Computed values

PBEsol gives the (100) surface of ZrPS (P4/nmm) (7.1 Å film) a surface EA of 4.93 eV.

r²SCAN predicts that the (103) surface of BaLa2Ta2N6 (I4/mmm) has a specific surface energy of 1.04 J/m^2.

r²SCAN gives the (100) face of CaLaAl3O7 (Cmm2) (half a plane of O termination above AlO, from the bulk band edges) a surface EA of 1.52 eV.

r2SCAN+U predicts that Li4CoHfO6 (C2) has an effective mass of electrons at an angle of 6° to [101] of 2.0 m_0, an electron effective mass along [010] of 4.3 m_0 and an effective mass of electrons at an angle of 6° to [10−1] of 16 m_0.

r2SCAN with HSE06 band edges gives B at the Si position (B_Si) in BaSiF6 (R-3m) (in the growth that favours it most) a ΔHf (EF = E_VBM + Eg/2) of 0.09 eV.

r²SCAN gives Y6Cu2Al (Immm) an unscreened free-electron (Drude) plasma energy of 1.86 eV, a minimum unscreened ħω_p over polarizations of 1.75 eV, a ħω of the lowest plasmon of 12.62 eV, a −ε′/ε″ (633 nm) of 0.36, an absorptance averaged over the solar spectrum in the opaque limit of 42 % and a visible light transmittance of a 10 nm film of 33 %.

r²SCAN gives ordered BeZnTe0.5S1.5 (Pm) a mean nearest-neighbour (NN) distance of tellurium for a coordination number of 4 of 2.447 Å and a mean nearest-neighbour (NN) distance of sulfur for a coordination number of 4 of 2.265 Å.

r²SCAN gives ScHf5Pd16Si7 (Pmm2) an elastic shear modulus of 74 GPa and a Young modulus of 198 GPa.

r2SCAN with HSE06 band edges predicts that P at the Si position (P_Si) in ordered Ge0.5Si0.5S2 (I-4) (in the growth that favours it most) (remark: further charges may be stable) has an energy of formation for net charge +1 with the electron chemical potential at the VBM of -1.48 eV, an energy of formation for net charge 0 with the electron chemical potential at the VBM of 1.20 eV and an energy of formation for net charge -1 with the electron chemical potential at the VBM of 3.78 eV.

MACE-MPA-0 (machine-learned potential) gives Au2CuSbSe4 (I-42m) (at 0.5 GPa) a lowest zone-centre optic mode frequency (negative when imaginary) of 14.67 1/cm.

r²SCAN predicts that La3Co2Ge4 (C2/m) has an enthalpy of formation of -0.68 eV per atom.

PET-OMAD-S (machine-learned potential) predicts that Sn4SiCGe4 (P1) has a cell volume per atom of 23.7 Å³ per atom.

r2SCAN+rVV10 predicts that K2YPaS4 (P2/m) has an average volume of potassium atoms by Bader partitioning of 20.5 Å3, an average volume of yttrium atoms by Bader partitioning of 14.8 Å3, an average volume of protactinium atoms by Bader partitioning of 21.6 Å3 and an average volume of sulfur atoms by Bader partitioning of 32.1 Å3.

r²SCAN predicts that Ca3Al2As4 (C2/c) has a C44 of 29.1 GPa, a C55 of 34.2 GPa, a C66 of 38.0 GPa, a C15 of -1.4 GPa, a C25 of -0.9 GPa and a C35 of -9.9 GPa.

B3PW91 predicts that Be3Hg3S4Se2 (P3m1) has a cell volume per atom of 20.9 Å³ per atom.

r2SCAN+rVV10 with HSE06 band edges predicts that Sn at the Bi position (Sn_Bi) in BiO(IO3) (Pca21) (remark: further charges may be stable) has a (-/+) thermodynamic transition level above the valence band edge of 2.33 eV and a (-/+) thermodynamic transition level below the conduction band edge of 1.21 eV.

r2SCANh predicts that CuMg14AlO16 (Pmmm) has a volumetric mass density of 3.87 g/cm^3 and a formation energy ΔEcp relative to the most competing phases of 52 meV/atom.

r2SCAN+rVV10 predicts that a random solid solution of Cd0.886Hg0.114Te (F-43m) has an average Hg–Te nearest-neighbor distance of 2.83 Å and an average Cd–Te nearest-neighbor distance of 2.82 Å.

r²SCAN predicts that La3O3(O2)2 (C2/m) (remark: the magnetic order is undecided) has a maximum on-site magnetic moment of 0.37 Bohr magnetons, a magnetization of 0.08 T and an energetic preference for ferromagnetism over the lowest-lying alternative ordering of 0.0 meV per magnetic atom.

r²SCAN predicts that CaFeAl9 (P63/mmc) has an unscreened free-electron (Drude) plasma energy of 4.11 eV, a minimum unscreened ħω_p over polarizations of 4.06 eV, a ħω of the lowest plasmon of 15.46 eV, a −ε′/ε″ (633 nm) of 0.12, an absorptance averaged over the solar spectrum in the opaque limit of 35 % and a visible light transmittance of a 10 nm film of 13 %.

HSE06+SOC predicts that Ag5(AsO4)F2 (Amm2) has a Seebeck tensor component Saa at 600 K without doping of -437 μV/K, a Seebeck tensor component Saa at 900 K without doping of -294 μV/K, a thermoelectric power of the undoped crystal parallel to the b axis at 600 K of -921 μV/K, a thermoelectric power of the undoped crystal parallel to the b axis at 900 K of -620 μV/K, an undoped c-axis Seebeck coefficient at 600 K of -706 μV/K and an undoped c-axis Seebeck coefficient at 900 K of -485 μV/K.

HSE06 predicts that C13H9NO2 (P21) has a calculated smallest direct gap of 3.15 eV and a calculated electronic band gap Eg with SOC included of 3.15 eV.

r2SCAN+rVV10 predicts that Rb4BiNp3S8 (R-3m) has an electron effective mass of 0.66 m_0.

r²SCAN gives SrPt2Sn2 (P21/m) a C44 of 26.9 GPa, a C55 of 31.2 GPa, a C66 of 15.0 GPa, a C15 of 8.6 GPa, a C25 of -5.5 GPa and a C35 of 2.1 GPa.

r2SCAN+DMFT at 600 K with a fixed double counting gives Nb2Fe (Cmmm) (double counting: fixed, bands: r2scan, kelvin: 600) a proportion of states on the magnetic ions at the poorer edge of the DMFT band gap, defined as 0 if the gap is absent or set by a broad band of 0.00 %.

r2SCAN+rVV10 gives LiCdAsS4 (I-4) a number of electrons in occupied 4d states per Cd atom of 10, a mean energy of the filled cadmium 4d states measured from the valence band edge of -7.47 eV, a number of electrons in occupied 4s states per As atom of 1.4, a mean energy of the filled arsenic 4s states measured from the valence band edge of -12.87 eV, a number of electrons in occupied 4p states per As atom of 2.7 and a number of electrons in occupied 3p states per S atom of 4.8.

r²SCAN gives La2Ni3IrSb4 (P-4m2) an average volume of lanthanum atoms by Bader partitioning of 22.0 Å3, an average volume of nickel atoms by Bader partitioning of 15.3 Å3, an average volume of iridium atoms by Bader partitioning of 23.2 Å3 and an average volume of antimony atoms by Bader partitioning of 23.5 Å3.

r2SCAN+rVV10 gives CaSnAs (P4/nmm) an elastic shear modulus of 28.7 GPa, a Young modulus of 72.1 GPa, a Poisson's ratio of 0.25, a volumetric mass density of 4.84 g/cm^3, a bulk modulus (K) of 48.7 GPa and an A^U of 1.2.

r2SCAN+rVV10 gives PtGeF6 (C2/m) a C11 of 37.7 GPa, a C12 of 26.6 GPa, a C13 of 27.5 GPa, a C22 of 130 GPa, a C23 of 43.5 GPa and a C33 of 65.9 GPa.

r2SCAN+rVV10 gives In14Al10.1Ga9.3Sn5.4O61.1 glass (remark: a learned potential made the glass) a harmonic cV at 100 K of 0.178 J g⁻¹ K⁻¹, a harmonic cV at 150 K of 0.269 J g⁻¹ K⁻¹, a harmonic cV at 200 K of 0.343 J g⁻¹ K⁻¹, a harmonic cV at 250 K of 0.400 J g⁻¹ K⁻¹, a harmonic cV at room temperature of 0.442 J g⁻¹ K⁻¹ and a harmonic cV at 400 K of 0.498 J g⁻¹ K⁻¹.

HSE06 gives As9F (R3) a calculated energy gap of 2.16 eV.

r²SCAN gives Bi10Mo3O24 (C2) (remark: signs depend on the cell's orientation) a piezoelectric constant e34 of 0.03 C/m² and a piezoelectric constant e36 of -0.16 C/m².